Calculated properties

At the r2SCAN meta-GGA level, Cs4K3Au3O2 [Immm] shows a unit cell volume (Z = 2) of 870.7 Å³.
According to r2SCAN+U+rVV10, CsYVBr6 [P312] has a unit cell volume (9 atoms) of 342.9 Å³ and a volume per atom of 38.10 Å³.
At the DFT-LDA level, SrZn2P2 [P-3m1] shows a unit cell volume of 96.39 Å³ and a number of atoms in the cell of 5.
According to r2SCAN+rVV10, InSiI5 [P2/c] has a unit cell volume (Z = 4) of 1371 Å³ and a volume per atom of 48.96 Å³.